When Mo<sub>3</sub>GaC<sub>2</sub> (P6<sub>3</sub>/mmc) is calculated with DFT (r2SCAN), the density is 8.72 g cm⁻³ and the total density of states (TDOS) at E<sub>F</sub> is 0.52 per eV per atom.
When WAs<sub>2</sub>Te<sub>2</sub> (R3m) is calculated with r2SCAN+rVV10, the density is 7.65 g cm⁻³, the energy above the convex hull of competing phases is 21 meV per atom and the crystal binding energy relative to isolated atoms is 3.95 eV/atom.
We ran DFT (r2SCAN) on Ca5Ge3O11 (P-1) and found that its density is 3.80 g cm⁻³, its energy above the convex hull of competing phases is 10 meV per atom and its crystal binding energy relative to isolated atoms is 5.53 eV/atom.
When Sn<sub>2</sub>ZnS<sub>2</sub>Se (Cmc2<sub>1</sub>) is calculated with DFT (r2SCAN), the density is 4.373 g cm⁻³, the average distance from each atom to its closest neighbor is 2.428 Å, the unit cell dimension a is 11.54 Å, the b-axis lattice constant is 9.512 Å, the c-axis length is 6.169 Å and the ⟨d⟩ from the Sn site to its 4 NNs is 2.865 Å.
We ran r2SCAN+rVV10 on GeC<sub>2</sub>N<sub>2</sub>Se<sub>2</sub> (P-1) and found that its density is 3.310 g cm⁻³, its average distance from each atom to its closest neighbor is 1.457 Å, its unit cell dimension a is 4.877 Å, its b-axis lattice constant is 5.651 Å, its c-axis length is 10.64 Å and its ⟨d⟩ from the Ge site to its 2 NNs is 1.982 Å.
We ran r2SCAN+rVV10 on KHC<sub>2</sub>O (P1) and found that its density is 2.19 g cm⁻³, its energy above the convex hull of competing phases is 47 meV per atom and its crystal binding energy relative to isolated atoms is 5.15 eV/atom.
We ran DFT (r2SCAN) on Fe<sub>2</sub>Ni<sub>2</sub>Ir (Pmma) and found that its density is 11.55 g cm⁻³, its energy above the convex hull of competing phases is 81 meV per atom, its crystal binding energy relative to isolated atoms is 5.23 eV/atom and its total density of states (TDOS) at E<sub>F</sub> is 0.75 per eV per atom.
When CsSn<sub>15</sub>Te<sub>15</sub>I (P1) is calculated with r2SCAN+rVV10, the density is 6.15 g cm⁻³, the energy above the convex hull of competing phases is 52 meV per atom and the crystal binding energy relative to isolated atoms is 3.19 eV/atom.